DFT results

Q: What does MACE-MPA-0 (machine-learned potential) give for SiGeS$_4$ [P222$_1$]?
A: The cell volume V is 292.0 Å³ and the number of formula units Z is 2.

Q: What does r2SCAN give for SrCuSe$_2$ [P4/mmm]?
A: The unit cell volume is 100.4 Å³ and the number of formula units Z is 1.

Q: What does EAM (force field) give for Ti$_2$Co$_3$Ag$_2$ [R3m]?
A: The conventional cell volume (hexagonal axes, Z = 3) is 311.0 Å³.

Q: What does r2SCAN+rVV10 give for KZrSe$_2$ [P6$_3$/mmc]?
A: The unit cell volume (Z = 4) is 399.8 Å³.

Task: estimate the r2SCAN result for GdNi2 [Fd-3m].
Answer: unit cell volume 364.8 Å³ and number of formula units Z 8

Task: estimate the PET-OMAD-S (machine-learned potential) result for MgZnGe$_2$O$_6$ [R3].
Answer: unit cell volume (hexagonal axes) 295.8 Å³, number of formula units Z 3 and volume per atom 9.859 Å³

Q: What does PBEsol give for Y$_2$ZnSb$_4$ [P$\bar{4}$m2]?
A: The unit cell volume is 176.9 Å³ and the number of formula units Z is 1.

Task: estimate the GFN1-xTB (tight binding) result for Pt7Au [Fm-3m].
Answer: unit cell volume (32 atoms) 553.1 Å³

Q: What does PET-OMAD-S (machine-learned potential) give for ordered Sr$_{0.5}$Ca$_{0.5}$AgP [P$\bar{3}$m1]?
A: The unit cell volume (6 atoms) is 127.7 Å³.

Q: What does rev-vdW-DF2 give for rhombohedral BN?
A: The cell volume (hexagonal axes) is 53.02 Å³ and the number of atoms in the cell is 6.

Q: What does WC give for Rh3CuAl4 [P4/mmm]?
A: The unit cell volume is 106.0 Å³, the number of atoms in the cell is 8 and the volume per atom is 13.24 Å³.

Q: What does SevenNet-0 (machine-learned potential) give for W$_2$TaMo$_3$ [P2/m]?
A: The cell volume is 98.47 Å³ and the number of formula units Z is 1.

Q: What does rev-vdW-DF2 give for In$_2$GaTeSe$_2$ [Cm]?
A: The unit-cell volume (Z = 4) is 724.9 Å³.

Q: What does HISS give for Ag2CuAl [P4mm]?
A: The cell volume V (4 atoms) is 61.70 Å³.

Task: estimate the PBE0 result for Li$_5$Cr$_8$Mo$_3$O$_{19}$ [P1].
Answer: unit cell volume 339.1 Å³, number of atoms in the cell 35 and volume per atom 9.690 Å³

Task: estimate the MACE-MPA-0+D3(BJ) (machine-learned potential) result for InGaTe2 [R3m].
Answer: volume of the unit cell (hexagonal axes) 377.0 Å³ and number of atoms in the cell 12